Calculated properties

* LiPd2CrO4 (Pmmn): r2SCAN (remark: another spin order may be lower) magnetic moment 3.00 μB/formula unit
* Lu3YMg2B4 (P-3m1, trigonal): r2SCAN total spin moment per formula unit 0.00 μB
* Rb7Pt6Sb4 (R-3m, rhombohedral): r2SCAN+rVV10 net magnetic moment 0.00 μB per formula unit
* IrTaO5 (P2_1/c, monoclinic): r2SCAN+rVV10 (remark: the magnetic order is undecided) net magnetic moment 0.00 μB/formula unit
* Sr3VRu2O9 (P63/mmc): PBE+U total spin moment per formula unit 0.00 μB
* cubic double perovskite Ba2YNbO6: PBE net moment 0.00 μB/formula unit
* Ta2Te3O14 (P2_1/c, monoclinic): r2SCAN net magnetic moment 0.00 μB per formula unit
* Co3B7O13I (R3c, rhombohedral): r2SCAN+U magnetic moment per formula unit 0.00 μB
* VMoS2Se2 (P-6m2, hexagonal): HISS total spin moment 1.02 μB/formula unit
* TaFeTe2 (P3m1, trigonal): HSE06+D3(BJ) (remark: another spin order may be lower) net magnetic moment 1.00 μB/formula unit
* TiW7 (Im-3m, cubic): r2SCAN net magnetic moment 0.00 μB/formula unit
* Sr2CoWO6 (Fm-3m): PBEsol (remark: another spin order may be lower) magnetic moment 3.0 μB per formula unit
* Gd6MoO12 (R-3): r2SCAN net moment 0.00 μB/formula unit
* FeIn2SiSe6 (P63/mcm): r2SCAN+rVV10 net magnetic moment 0.00 μB per formula unit
* ScO2 (Immm): r2SCAN total spin moment 0.00 μB/formula unit
* LaCo2As2 (I4/mmm): r2SCAN magnetic moment 2.02 μB/formula unit
* Ti3W2Pt2C4 (R-3m): r2SCAN total magnetic moment 0.00 μB/formula unit
* Ca3Zr2As3 (I4/mmm, tetragonal): r2SCAN magnetic moment 0.00 μB per formula unit
* BaFeRhGe9 (C2/c, monoclinic): PBE (remark: another spin order may be lower) net moment per formula unit 0.55 μB
* Rb10Li4Fe5O20 (Cmc2_1, orthorhombic): r2SCAN+U (remark: the magnetic order is undecided) total magnetization 14.00 μB per formula unit
* SrCdBi (P-6m2, hexagonal): r2SCAN total magnetic moment per formula unit 0.00 μB
* Y3TiAl2O9 (P-3m1, trigonal): HSE06 (remark: another spin order may be lower) total magnetic moment per formula unit 0.97 μB
* PtAg (P-6m2, hexagonal): r2SCAN+rVV10 net magnetic moment 0.00 μB per formula unit
* La5Tl2 (C2/c, monoclinic): r2SCAN total magnetic moment 0.00 μB/formula unit
* Co6RhIr (P-6m2): r2SCAN net moment m per formula unit 12.92 Bohr magnetons
* TiMnAs2 (P-3m1): r2SCAN magnetic moment 4.21 μB per formula unit
* Cs2SrI4 (I-42d, tetragonal): r2SCAN+rVV10 net moment per formula unit 0.00 μB
* Mg5CoS6 (C2/m): optB88-vdW (remark: another spin order may be lower) magnetic moment per formula unit 2.87 μB
* Ag2CuAsSe2S2 (Pmn2_1, orthorhombic): r2SCAN+rVV10 magnetic moment per formula unit 0.00 μB
* TiFe2Co2Au (Imm2, orthorhombic): LDA (remark: doubtful; another spin order may be lower) total magnetic moment 6.23 μB per formula unit
* U2SbN2 (I4/mmm, tetragonal): PBEsol+SOC total magnetization 2.39 μB per formula unit
* TmCuSi (P6_3/mmc, hexagonal): PBE (remark: 4f moments left out) total spin moment 0.00 μB/formula unit